* ScCoNiGe2 in I-4m2: PBEsol+DMFT electronic specific heat coefficient Cel/T 15.295 mJ/(mol K²)
* ordered Cd0.25Zn0.75O in P3m1: DFT-r2SCAN isochoric molar heat capacity at 50 K 9.6 J/(mol K), isochoric molar heat capacity at 100 K 19.6 J/(mol K), isochoric molar heat capacity at 200 K 33.6 J/(mol K), isochoric molar heat capacity at 298 K 40.8 J/(mol K), isochoric molar heat capacity at 600 K 47.2 J/(mol K), isochoric molar heat capacity at 1000 K 48.8 J/(mol K)
* ScHfRu2 in P4/mmm: DFT-r2SCAN energy above the convex hull 0.0 meV/atom, cohesive energy (E_coh) 6.51 eV/atom, total density of states (TDOS) at EF 0.41 per eV per atom, bare Sommerfeld coefficient 3.84 mJ/(mol K²), calculated density 10.67 g/cc, E_form (SOC) -0.766 eV/atom
* Al9Cu4Sc11 in Cmmm: DFT-r2SCAN energy above the convex hull 2 meV/atom, cohesive energy (E_coh) 4.30 eV/atom, total density of states (TDOS) at EF 0.58 per eV per atom, bare Sommerfeld coefficient 33.1 mJ/(mol K²), calculated density 3.75 g/cc
* CuFeSb4 in P2/m: DFT-r2SCAN energy above the convex hull 91 meV/atom, cohesive energy (E_coh) 3.03 eV/atom, total density of states (TDOS) at EF 0.43 per eV per atom, bare Sommerfeld coefficient 6.06 mJ/(mol K²), calculated density 7.55 g/cc, E_form (SOC) 0.092 eV/atom
* InPdPtSc in F-43m, -1.2% biaxial strain in the (111) plane: PBEsol+DMFT electronic specific heat coefficient Cel/T 4.408 mJ/(mol K²)
* AgAlPdPt in I4/mmm: PBEsol+DMFT electronic specific heat coefficient Cel/T 2.724 mJ/(mol K²)
* Bi6CoO16S2 in C2: r2SCAN+U isochoric molar heat capacity at 50 K 145 J/(mol K), isochoric molar heat capacity at 100 K 258 J/(mol K), isochoric molar heat capacity at 200 K 392 J/(mol K), isochoric molar heat capacity at 298 K 470 J/(mol K), isochoric molar heat capacity at 600 K 568 J/(mol K), isochoric molar heat capacity at 1000 K 600 J/(mol K)
* MoSi2-type Zr2Pd in I4/mmm: DFT-r2SCAN isochoric molar heat capacity at 50 K 29.7 J/(mol K), isochoric molar heat capacity at 100 K 54.9 J/(mol K), isochoric molar heat capacity at 200 K 68.7 J/(mol K), isochoric molar heat capacity at 298 K 72.0 J/(mol K), isochoric molar heat capacity at 600 K 74.1 J/(mol K), isochoric molar heat capacity at 1000 K 74.7 J/(mol K)
* PdInGa in Pnma: DFT-r2SCAN energy above the convex hull 49 meV/atom, cohesive energy (E_coh) 3.54 eV/atom, total density of states (TDOS) at EF 0.32 per eV per atom, bare Sommerfeld coefficient 2.28 mJ/(mol K²), calculated density 9.03 g/cc
* Cd2MgSTe2 in Cm: DFT-r2SCAN softest optical mode frequency at q = 0 (negative if unstable) 41.43 cm-1, αV/3 (300 K) 5.128 ppm/K, mode-averaged Grüneisen parameter at T = 300 K 0.547, constant-pressure heat capacity at 300 K 142.32 J/(mol K), 298.15 K entropy 244.80 J/(mol K)
* PtSn2Sr in Immm: DFT-r2SCAN energy above the convex hull 10 meV/atom, cohesive energy (E_coh) 4.30 eV/atom, total density of states (TDOS) at EF 0.35 per eV per atom, bare Sommerfeld coefficient 3.32 mJ/(mol K²), calculated density 8.48 g/cc, E_form (SOC) -0.783 eV/atom